Computed values

r2SCAN run on orthorhombic Ca2YCu (Cmcm) finished: total magnetic moment = 0.00 μB per formula unit
r2SCAN run on Rh3Tl (Pm-3m) finished: total magnetic moment = 0.00 μB per formula unit